Calculated properties

PBEsol+DMFT at 600 K predicts that orthorhombic MnB4O7 (manganese(II) tetraborate) [Cmcm, orthorhombic] (double counting: following, bands: pbesol, kelvin: 600) has a magnetic ions' share of the states at the poorer edge of the gap by DMFT, taken as 0 if there is no gap or a wide band sets it of 75 %.

hybrid DFT (HSE06) predicts that O_P in CuAu-ordered Ga2AsP (remark: further charges may be stable) has a transition level above valence band (+1/-1) of 1.09 eV and a transition level below conduction band (+1/-1) of 0.80 eV.